DFT results

strontium zinc oxide (Sr2Zn3O5) (space group Immm, No. 71)
functional: DFT (r2SCAN)
shear modulus: 58.0 GPa
modulus of elasticity: 150 GPa
Poisson's ratio ν: 0.30
crystallographic density D_x: 5.80 g cm⁻³
bulk modulus (K): 119 GPa
universal anisotropy: 0.81

TiZr3O4S4 (space group R3, No. 146)
functional: hybrid DFT (HSE06)
calculated energy gap: 2.87 eV

strontium rhodium zirconium oxide (Sr2RhZrO6) (space group P-1, No. 2)
functional: DFT (r2SCAN)
electric field gradient (EFG) V_zz at zirconium nuclei: 0.80 ×10²¹ V/m²
quadrupole asymmetry parameter for zirconium: 0.76
magnitude of the Zr quadrupole coupling constant: 3.39 MHz
position of the highest-frequency peak in the zirconium NQR spectrum: 0.932 MHz

rubidium americium tantalum oxide (Rb2AmTa2O7) (space group I4/mmm, No. 139)
functional: DFT (r2SCAN)
magnitude of the Ta quadrupole coupling constant: 1545 MHz
position of the highest-frequency peak in the tantalum NQR spectrum: 331 MHz

TiCuGe (space group Pnma), (001) surface, ending in half a plane of Cu over Cu and, on the other side, ending in half a plane of Cu over Ge
functional: DFT (r2SCAN)
surface energy γ̄ (mean of top and bottom surfaces): 1.83 J m-2
isotropic part of the mean tensile surface stress: 2.0 N/m

thorium antimonide (ThSb) (space group Pm-3m, No. 221), (110) face, 8.1 Å thick
functional: DFT (r2SCAN)
electronic DOS in a window of about ±0.2 eV centered on the Fermi energy: 0.905 states/eV per atom

IrPt2Cu (space group Pmmm)
functional: hybrid DFT (HSE06)
electronic DOS in a window of about ±0.2 eV centered on the Fermi energy: 0.714 states/eV per atom
average electron speed at the Fermi level: 3.757 10⁵ m/s

yttrium tin fluoride (Y2SnF8) (space group C2/m, No. 12), n-type conduction
functional: HSE06 with spin–orbit coupling
Seebeck coefficient S at T = 300 K and doping concentration 1e+18 cm⁻³: -531 μV K⁻¹
Seebeck coefficient S at T = 300 K and doping concentration 1e+19 cm⁻³: -335 μV K⁻¹
Seebeck coefficient S at T = 300 K and doping concentration 1e+20 cm⁻³: -154 μV K⁻¹
Seebeck coefficient S at T = 300 K and doping concentration 1e+21 cm⁻³: -63 μV K⁻¹